Calculated properties

DFT-r2SCAN run on InAl4P5 [I-4m2], neutral In vacancy, 50-atom cell finished: mean outward shift of the defect site's first shell of neighbours = -0.270 Å, largest shift of a host atom = 0.341 Å